Computed values

Ti4C2PSe (P-6m2) | r2SCAN | bulk modulus: 184 GPa
ordered Mg$_{0.5}$Cd$_{0.5}$Se (Cm) | r²SCAN+rVV10 | bulk modulus: 52 GPa
TaRh6Zn5 (Cmmm) | r2SCAN | bulk modulus: 206 GPa
Sc$_2$MoO$_6$ (P4$_2$/mnm) | r2SCAN | bulk modulus: 196 GPa
Y$_2$Au$_3$GaAl$_4$ (P$\bar{4}$m2) | r2SCAN | bulk modulus: 107 GPa
SrCd5Se6 (C2/m) | PET-OMat-S (machine-learned potential) | bulk modulus: 45 GPa
Y$_4$In$_2$O (P2$_1$/m) | r2SCAN | bulk modulus: 58 GPa
Zn$_2$Cr$_2$O$_7$ (Cm) | r²SCAN+U | bulk modulus: 110 GPa
Sn$_3$SeTe$_2$ (P$\bar{3}$m1) | r²SCAN+rVV10 (remark: doubtful: differences from other cells or methods may come from unequal k-meshes, smearings or other settings) | bulk modulus: 49 GPa
P$_2$Se$_3$ (diphosphorus triselenide) (P$\bar{3}$m1) | MACE-MPA-0+D3(BJ) (machine-learned potential) | bulk modulus: 46 GPa
ordered Cd$_{0.25}$Zn$_{0.75}$S$_{0.5}$Se$_{0.5}$ (P3m1) | PET-OMAD-S (machine-learned potential) | bulk modulus: 64 GPa
CdHfN$_2$ (I4$_1$/amd) | WC | bulk modulus: 190 GPa
Rb2MnF6 (Fm-3m) | r²SCAN+U | bulk modulus: 21 GPa
Co4MnSe8 (F-43m) | r2SCAN | bulk modulus: 67 GPa
MnIn$_{17}$Ga$_{18}$As$_{35}$Se (Pm) | r²SCAN+rVV10 | bulk modulus: 66 GPa
ZnAl3 (I4/mmm) | PBEsol | bulk modulus: 83 GPa
BaCoRhO$_6$ (P1) | r²SCAN+U | bulk modulus: 102 GPa
blue gold (AuIn$_2$) | r2SCAN | bulk modulus: 68 GPa
Y$_2$Si$_3$ (Imm2) | r2SCAN | bulk modulus: 82 GPa
ordered Cs$_{1.5}$K$_{0.5}$AgSb (Pm) | r²SCAN+rVV10 | bulk modulus: 18 GPa
ordered ZnTe$_{0.125}$Se$_{0.875}$ (F$\bar{4}$3m) | r2SCAN | bulk modulus: 63 GPa
InAl4P3As2 (R3m) | PET-OMAD-S+D3(BJ) (machine-learned potential) | bulk modulus: 78 GPa
YRhSn (P-62m) | r2SCAN | bulk modulus: 116 GPa
Al3Ge (Pm-3m) | r2SCAN | bulk modulus: 81 GPa